| Crystal | Symmetry | Functional | Remark | Result | experiment |
|---|---|---|---|---|---|
| NiMnCr2O6 | R3, no. 146 | r2SCAN+U | - | crystallographic density Dx 5.42 g/cm³; E_compound − E_competing phases 24 meV/atom | - |
| a-Te66Sb25Se9 | - | a learned potential | - | dens. 5.944 g/cm³; total atomic number density 29.398 atoms/nm³; average coordination 2.977 | - |
| lead dioxide | Pnma, no. 62 | DFT-PBEsol | - | crystallographic density Dx 9.891 g/cm³; average nearest-neighbor distance ⟨dNN⟩ 2.220 Å; a-axis length 8.126 Å; unit cell dimension b 3.504 Å; unit-cell parameter c 5.642 Å; d_min(Pb–any atom) 2.206 Å | PbO2 (P42/mnm): density 9.37 g/cm³ (298 K) |
| scheelite-type sodium bismuth tungstate | I-4, no. 82 | DFT (r2SCAN) | - | crystallographic density Dx 7.61 g/cm³; E_compound − E_competing phases -11 meV/atom; E_coh per atom 5.66 eV atom⁻¹ | - |
| Hf2Fe2Al | Cmmm, no. 65 | DFT (r2SCAN) | - | crystallographic density Dx 9.95 g/cm³ | - |
| Sb4AsSe7 | P-3m1, no. 164 | rev-vdW-DF2 | - | crystallographic density Dx 5.86 g/cm³; E_compound − E_competing phases 44 meV/atom; density of states at the Fermi level 0.32 per eV per atom | - |
| AgBiSnSeS2 | P3m1 | r2SCAN+rVV10 | - | crystallographic density Dx 6.77 g/cm³; E_compound − E_competing phases 49 meV/atom; E_coh per atom 3.36 eV atom⁻¹ | - |
| yttrium tantalate | P4/nbm, no. 125 | hybrid DFT (HSE06) | - | crystallographic density Dx 7.652 g/cm³; average nearest-neighbor distance ⟨dNN⟩ 1.962 Å; a-axis length 5.341 Å; unit-cell parameter c 5.078 Å; average distance from the Y site to its 6 nearest neighbors 2.348 Å | YTaO4 (phase not stated): density 7.5 g/cm³ (Nb-activated phosphor) |
| Ca6Pd5RhF24 | Fmmm | hybrid DFT (HSE06) | - | crystallographic density Dx 4.50 g/cm³; E_compound − E_competing phases 17 meV/atom | - |
| a-ZrO2-La2O3-HfO2 (molar ratio 66.3:14.3:19.4) | - | r2SCAN+rVV10 | a learned potential made the glass | dens. 6.247 g/cm³; E-modulus 111.269 GPa; average coordination number of the cations 6.454; average bond length 2.220 Å; formation energy relative to the pure elements -3.702 eV atom⁻¹ | - |
| Ca2ScSbN4 | P4_122, no. 91 | r2SCAN+rVV10 | - | crystallographic density Dx 4.93 g/cm³; E_coh per atom 4.92 eV atom⁻¹ | - |
| MgFe2O3 | Immm, no. 71 | DFT (r2SCAN) | - | crystallographic density Dx 5.344 g/cm³; average nearest-neighbor distance ⟨dNN⟩ 2.085 Å; a-axis length 2.967 Å; unit cell dimension b 4.197 Å; unit-cell parameter c 9.181 Å; average distance from the Fe site to its 4 nearest neighbors 2.128 Å | - |
| Nb2VSn | P4_2/mmc, no. 131 | DFT (r2SCAN) | - | crystallographic density Dx 8.27 g/cm³ | - |
| B4O5S | P1, no. 1 | r2SCAN+rVV10 | - | crystallographic density Dx 2.02 g/cm³; E_compound − E_competing phases 75 meV/atom; E_coh per atom 6.41 eV atom⁻¹ | - |
| Sn2ZrSe6 | R-3, no. 148 | r2SCAN+D3(BJ) | - | crystallographic density Dx 5.591 g/cm³; average nearest-neighbor distance ⟨dNN⟩ 2.710 Å; a-axis length 6.632 Å; unit-cell parameter c 18.77 Å; average distance from the Zr site to its 6 nearest neighbors 2.722 Å | - |
| AlVO3 | P-1, no. 2 | r2SCAN+U | - | crystallographic density Dx 4.03 g/cm³; E_compound − E_competing phases 25 meV/atom | - |
| Cu2TaO4 | P-1, no. 2 | DFT (r2SCAN) | - | crystallographic density Dx 6.69 g/cm³; E_compound − E_competing phases 48 meV/atom; E_coh per atom 5.70 eV atom⁻¹ | - |
| ordered Hg0.5Zn0.5O | I-42d, no. 122 | DFT (r2SCAN) | - | crystallographic density Dx 8.61 g/cm³ | - |
| BaBiSnF7 | P2_12_12_1, no. 19 | DFT (r2SCAN) | - | crystallographic density Dx 5.99 g/cm³; E_compound − E_competing phases 5 meV/atom; E_coh per atom 4.42 eV atom⁻¹ | - |
| C54 titanium digermanide | - | DFT (r2SCAN) | - | crystallographic density Dx 6.75 g/cm³; E_compound − E_competing phases 48 meV/atom; E_coh per atom 4.53 eV atom⁻¹; density of states at the Fermi level 0.33 per eV per atom | density 6.69 g/cm³ (TiSi2 type, X-ray) |
| TiIrBi | F-43m, no. 216 | DFT (r2SCAN) | - | crystallographic density Dx 12.12 g/cm³; E_coh per atom 5.26 eV atom⁻¹ | - |
| MnIrGa2 | I4/mmm, no. 139 | DFT-PBEsol | - | crystallographic density Dx 11.85 g/cm³; E_compound − E_competing phases 91 meV/atom; density of states at the Fermi level 0.50 per eV per atom | - |
| Ti4O3N2 | P3, no. 143 | DFT (r2SCAN) | - | crystallographic density Dx 4.92 g/cm³; E_compound − E_competing phases 51 meV/atom; E_coh per atom 6.66 eV atom⁻¹; density of states at the Fermi level 0.31 per eV per atom | - |
| LaYSeS | R3m, no. 160 | DFT-PBEsol | - | crystallographic density Dx 5.88 g/cm³; E_compound − E_competing phases 55 meV/atom; density of states at the Fermi level 0.21 per eV per atom | - |
| Zn4TiW3O12 | Cm | DFT (r2SCAN) | - | crystallographic density Dx 7.93 g/cm³; E_compound − E_competing phases 22 meV/atom; E_coh per atom 5.53 eV atom⁻¹ | - |
| Ba4Zn | I4/mmm, no. 139 | DFT (r2SCAN) | - | crystallographic density Dx 3.89 g/cm³; E_coh per atom 2.01 eV atom⁻¹; density of states at the Fermi level 0.97 per eV per atom | - |
| scandium oxyiodide | Pmmn, no. 59 | rVV10 | - | crystallographic density Dx 4.453 g/cm³; average nearest-neighbor distance ⟨dNN⟩ 2.368 Å; a-axis length 3.737 Å; unit cell dimension b 3.998 Å; unit-cell parameter c 9.378 Å; average distance from the Sc site to its 4 nearest neighbors 2.143 Å | - |
| KBaLaTi2ReO9 | P4mm | r2SCAN+U | - | crystallographic density Dx 6.64 g/cm³; E_compound − E_competing phases 19 meV/atom; density of states at the Fermi level 0.08 per eV per atom | - |
| Pb2CdSnS4 | P4/mmm, no. 123 | DFT (r2SCAN) | - | crystallographic density Dx 6.489 g/cm³; average nearest-neighbor distance ⟨dNN⟩ 2.804 Å | - |
| Cu2CdGeSe2S2 | C2 | DFT (r2SCAN) | - | crystallographic density Dx 5.19 g/cm³; E_compound − E_competing phases 12 meV/atom; E_coh per atom 3.43 eV atom⁻¹ | - |
| Cs3HTe2 | P21/c | r2SCAN+rVV10 | - | crystallographic density Dx 4.22 g/cm³; E_compound − E_competing phases 64 meV/atom; E_coh per atom 2.55 eV atom⁻¹ | - |
| FrAu2CuSe2 | C2/m, no. 12 | DFT (r2SCAN) | - | crystallographic density Dx 7.160 g/cm³; average nearest-neighbor distance ⟨dNN⟩ 2.586 Å; a-axis length 9.229 Å; unit cell dimension b 6.535 Å; unit-cell parameter c 6.483 Å; conventional-cell β 95.93 degrees | - |